DFT results

Rh4MgCa2Ge3 (P-4m2) by r2SCAN → EFG V_zz (Ca) 0.95 ×10²¹ V/m², EFG asymmetry (Ca) 0.05, Ca NQCC (absolute value) 0.934 MHz, highest ν_NQR(Ca) 0.200 MHz, EFG V_zz (Mg) 0.27 ×10²¹ V/m², EFG asymmetry (Mg) 0.00
La2O (P4/mmm) by r2SCAN → shear modulus of elasticity 29 GPa, E 77 GPa
Gd4N2S3 (C2/m) by r2SCAN shifted to the HSE06 gap → refractive index at 589 nm at 53° to the c axis 2.58, n (λ = 589 nm, E at 14° to a) 2.61, index of refraction along b at a wavelength of 589 nm 2.63
SnCoLa4Sb (Cmcm) by r2SCAN → occupation n_5s per Sn atom 1.4, centroid of the occupied Sn 5s PDOS (E_F = 0) -6.82 eV, occupation n_5p per Sn atom 3.2, centroid of the occupied Sn 5p PDOS (E_F = 0) -1.39 eV, occupation n_5s per Sb atom 1.6, centroid of the occupied Sb 5s PDOS (E_F = 0) -9.17 eV
CsRbAg2S2 (P4mm) by vdW-DF2 (remark: without LO-TO splitting) → top zone-centre optical mode 181 cm-1
Ac2AsH3 (C2/m) by r2SCAN → electron DOS effective mass 0.76 m0, effective density of states at the conduction band edge at 300 K 1.7e+19 cm^-3, CB1–CB2 separation 0.51 eV, effective mass (holes) 1.0 m0, density-of-states mass m_d* for holes 1.7 m0, N_V (300 K) 5.8e+19 cm^-3
AuCaSrBa2 (P4/mmm) by r2SCAN → V/N 49.8 Å3/atom
VNa3O2S2 (Pbca) by r2SCAN → EFG V_zz (V) -3.50 ×10²¹ V/m², EFG asymmetry (V) 0.98, V NQCC (absolute value) 4.40 MHz, highest ν_NQR(V) 0.844 MHz
In5AgMg4(110) surface (P4/mmm), 9.1 Å film by HSE06 (remark: doubtful: it includes the strain energy of another functional's geometry) → surface formation energy 0.63 J/m^2
HfMnSb2O8 (Cmmm), at 300 K by r2SCAN+U → frequency at which the normalised accumulated lattice thermal conductivity for 100 nm crystallites reaches 50% 109 cm-1, frequency at which the normalised accumulated lattice thermal conductivity for 100 nm crystallites reaches 90% 277 cm-1
PdNi4Fe (C2/m) by r2SCAN → magnetic moment 1.05 Bohr magnetons per atom
Pnma Co2Si(001) on Fm-3m ZrO2(111) by r2SCAN+rVV10 (remark: this method failed a lab check: work of separation) → work of separation 1.04 J/m^2
SnHgAg2SeS3 (Cm) by r2SCAN with spin–orbit coupling (remark: The undoped crystal's own electrons and holes change the coefficient by 10 μV/K or more up to 10¹⁸ per cm³ at 300 K, up to 10¹⁹ at 600 K and up to 10²⁰ at 900 K, and the second set's often at heavier doping and lower temperature too. Those values, of which some even have their sign reversed, hang on the gap, and on giving electrons and holes the same relaxation time. r2SCAN usually makes a gap too narrow. HSE06 gives these bands a gap of 0.83 eV) → relaxation-time-normalized electrical conductivity of the undoped crystal along its most conductive axis at 300 K 0.027 ×10¹⁸ per Ω m s, relaxation-time-normalized electrical conductivity of the undoped crystal along its most conductive axis at 600 K 0.54 ×10¹⁸ per Ω m s, relaxation-time-normalized electrical conductivity of the undoped crystal along its most conductive axis at 900 K 1.7 ×10¹⁸ per Ω m s, undoped σ/τ along the second-best conducting axis at 300 K 0.021 ×10¹⁸ per Ω m s, undoped σ/τ along the second-best conducting axis at 600 K 0.45 ×10¹⁸ per Ω m s, undoped σ/τ along the second-best conducting axis at 900 K 1.5 ×10¹⁸ per Ω m s
tetragonal Si3Ge(110) [diamond structure (100)]/tetragonal SnO(001) interface by r2SCAN+rVV10 with HSE06 band edges → valence band offset ΔE_v (positive if lower in the substrate) 0.101 eV, conduction band offset ΔE_c (positive if lower in the substrate) 0.684 eV
Pd3Pt2 (I4/mmm) by OFR2 → V/N 14.8 Å3/atom
LiPt7 (Fm-3m) by r2SCAN → electronic density of states at the Fermi level N(E_F) 1.09 per eV per atom
Ir5Ta4Sb5 (I-4) by r2SCAN → maximum longitudinal piezoelectric modulus e 0.41 C m⁻², longitudinal piezoelectric d constant maximised over direction 2.6 pC/N, maximum shear piezoelectric coefficient d 4.8 pC/N, magnitude of the piezoelectric charge constant under hydrostatic pressure 0.0 pC/N, highest longitudinal piezoelectric coefficient g 13.0 mV m/N, maximum k_t² 0.3 %
GaBe4O4N (Imm2) by r2SCAN → formation energy from the elements -2.33 eV per atom
Ba2C (P4/mmm) by r2SCAN → ω_p 1.89 eV, Fermi-surface rms average of v_F 2.93 ×10⁵ m/s, λ × ρ_0 43.4 ×10⁻¹⁶ Ω m², minimum plasma frequency 1.48 eV, maximum plasma energy ħω_p 2.07 eV, resistivity–mean free path product along the best axis 36.5 ×10⁻¹⁶ Ω m²
ZnMnSr2O2Se2 (Cm) by N12 → magnetic moment 0.00 Bohr magnetons per atom
Sn2Zn4Y3 (C2/m) by r2SCAN → imaginary part of the interband dielectric function at 0.5 eV 41, imaginary part of the interband dielectric function at 0.75 eV 20, imaginary part of the interband dielectric function at 1 eV 23, imaginary part of the interband dielectric function at 1.25 eV 29, imaginary part of the interband dielectric function at 1.5 eV 24, imaginary part of the interband dielectric function at 2 eV 18
KTlPaBr6 (P-31c) by r2SCAN+rVV10 → E_above_hull 45 meV/atom, cohesive energy 3.71 eV per atom, theoretical density 4.53 g cm⁻³, formation energy E_f calculated with spin–orbit coupling (SOC) -1.570 eV per atom
La2YO3 (C2/m), (130) surface by r2SCAN+rVV10 → surface formation energy 1.32 J/m^2
CdSc2O (R3m) by r2SCAN → phonon resistivity ρ_ph perpendicular to c at T = 300 K 42.51 uOhm cm, phonon-induced electrical resistivity in the c direction at 300 K 204.1 uOhm cm, λ 0.592, conduction-electron mean free path at 300 K 3.664 nm
NbTe2Br2 (P-1), on the lattice of NbSe2Br2 by r2SCAN+D3(BJ) → lowest zone-centre optic mode frequency (negative when imaginary) 69.26 cm-1
HfIn2MgO6 (R3) by EV93 → hole conductivity effective mass (directional harmonic mean) 2.648 m0
MnGe2Se4 (C2/m) by r2SCAN+rVV10 → calculated ΔE (lowest direct gap − fundamental gap, free-standing 1L) 0.00 eV, isolated-layer ionization energy IE (work function if metallic) 4.99 eV, ΔE_vac across an isolated layer 0.00 eV, calculated E_g(monolayer) − E_g(bulk) -0.06 eV, net sheet magnetisation of a free-standing layer 0 μB per nm²
Te2SeO7 (Pmn2_1), at 300 K by r2SCAN+rVV10 → cubic anharmonic force as a percentage of the harmonic force at classical thermal displacements 15, four-phonon share of heat-carrying phonon scattering in per cent 16, tunnelling contribution as a percentage of thermal conductivity 15
LiVO4H2 (P2_1) by r2SCAN → calculated direct band gap 3.84 eV
SrP2(010) surface (P2_1/c), top layer a half-occupied layer of Sr, then P, from the bulk band edges by HSE06 → conduction band minimum below the vacuum level 1.76 eV
Cu6Ni6MnSc3 (R3) by PET-OMat-S (machine-learned potential) → compression modulus 116 GPa
LiCaMgSiN3 (C2/m), holes by r2SCAN with spin–orbit coupling → maximum power factor divided by relaxation time at 300 K 7.4 ×10¹⁰ W/(m K² s), maximum power factor divided by relaxation time at 600 K 20 ×10¹⁰ W/(m K² s), maximum power factor divided by relaxation time at 900 K 31 ×10¹⁰ W/(m K² s)